[PET-OMAD-S (machine-learned potential)] ordered W0.25Mo0.75N (P-3m1), neutral W monovacancy, 32 atoms per supercell, pure elements as reference: formation energy = -0.8 eV
[PBEsol] GaAlP2 (R3m), neutral Ga vacancy, 28-atom cell, from the pure elements: formation energy = 4.6 eV
[r2SCAN] Ga6P3As2Sb (P3m1), neutral Ga monovacancy (next to 1 As and 3 P), 36 atoms per supercell, pure elements as reference (remark: doubtful: it includes the strain energy of another functional's geometry): formation energy = 3.9 eV
[r2SCAN+U] beta-manganese dioxide (P42/mnm), neutral O monovacancy, O-rich: formation energy = 2.7 eV